First-principles data

| Formula | Space group | Method | Result |
|---|---|---|---|
| film of HfC on Si (100) | - | DFT (r2SCAN) | interface energy 1.49 J m⁻² |
| Ti3Ru3IrRh2Al3 | Imm2 | DFT-PBEsol | E_form -0.96 eV per atom |